- monoclinic BaHSeI [C2/m, no. 12]: DFT-r2SCAN magnetic moment 0.00 μB/formula unit
- triclinic As₅N₂S₈Cl₅ [P1, no. 1]: r2SCAN+D4 total spin moment 0.00 μB per formula unit
- tetragonal Co₅Mn₂Ti [I4/mmm, no. 139]: DFT-r2SCAN magnetic moment per formula unit 13.83 μB
- tetragonal NiCa₂N₂ [I4/mmm, no. 139]: DFT-PBE total magnetic moment per formula unit 0.00 μB
- tetragonal NbTaMg [P4/nmm, no. 129]: DFT-r2SCAN net moment per formula unit 0.00 μB
- monoclinic CdCs₃Te₃ [C2/m, no. 12]: DFT-PBEsol total magnetic moment per formula unit 0.00 μB
- tetragonal InPd₂K₂ [P4/nmm, no. 129]: DFT-r2SCAN total magnetic moment 0.00 μB per formula unit
- tetragonal NbCrN [P4/nmm, no. 129]: DFT-PBEsol magnetic moment 0.00 μB/formula unit
- orthorhombic SnSrBa₂N [Cmcm, no. 63]: r2SCAN+rVV10 (remark: the magnetic order is undecided) total magnetic moment 0.00 μB/formula unit
- tetragonal Sn₂ClF₇ [P4mm, no. 99]: r2SCAN+rVV10 M_tot per f.u. 0.00 μ_B
- hexagonal BaGe₃ [P6₃/mmc, no. 194]: r2SCAN+rVV10 total magnetic moment 0.00 μB per formula unit
- tetragonal MgNi₂FeN [P4/mmm, no. 123]: DFT (LDA) (remark: another spin order may be lower) magnetic moment 1.29 μB/formula unit